DFT results

At the PBEsol level, Li4Br2IClF4 [Amm2] shows a unit cell volume (Z = 2) of 416.0 Å³ and a volume per atom of 17.33 Å³.
At the PBE level, Pb3Zn2S4Se [No. 160] shows a unit cell volume (hexagonal axes) of 776.2 Å³ and a number of atoms in the cell of 30.
According to PBEsol, FePd [No. 221] (remark: not the ground state) has a unit cell volume (Z = 1) of 27.02 Å³.
At the MACE-MPA-0 (machine-learned potential) level, URh5Al2 [No. 139] shows a unit cell volume of 239.3 Å³ and a number of atoms in the cell of 16.
At the r2SCAN level, K2PdS8O26 [No. 2] shows a unit cell volume of 543.5 Å³ and a number of atoms in the cell of 37.
According to PET-OMAD-S (machine-learned potential), TlSe [No. 140] has a unit cell volume of 439.9 Å³, a number of formula units Z of 8 and a volume per atom of 27.49 Å³.
According to PBEsol, Ba2BiVO6 [No. 87] has a unit cell volume of 292.3 Å³ and a number of atoms in the cell of 20.
According to LDA, NaMgSb [No. 129] has a unit cell volume (6 atoms) of 157.5 Å³ and a volume per atom of 26.24 Å³.
According to CHGNet 0.3.0 (machine-learned potential), WRu3 [Pm-3m] has a unit cell volume (4 atoms) of 57.76 Å³.
At the r2SCAN+rVV10 level, CsNaAl2Cl8 [No. 148] shows a unit cell volume (hexagonal axes, 36 atoms) of 985.7 Å³ and a volume per atom of 27.38 Å³.
At the SevenNet-l3i5 (machine-learned potential) level, BaCu2Al [No. 166] shows a unit cell volume (hexagonal axes) of 283.1 Å³, a number of formula units Z of 3 and a volume per atom of 23.59 Å³.
At the TM level, CdIn2SiO6 [R-3] shows a unit cell volume (hexagonal axes) of 344.0 Å³ and a number of formula units Z of 3.
At the r2SCAN level, InS [No. 62] shows a unit cell volume (Z = 4) of 187.5 Å³.
At the vdW-DF-cx level, SiS2 [P21/c] shows a unit cell volume of 271.2 Å³ and a number of formula units Z of 4.
At the GFN1-xTB (tight binding) level, InGa2PAs2 [No. 156] shows a unit cell volume (Z = 1) of 144.9 Å³ and a volume per atom of 24.16 Å³.
At the PET-OMat-S (machine-learned potential) level, Cr2HfZrN4 [No. 10] shows a unit cell volume of 82.46 Å³ and a number of atoms in the cell of 8.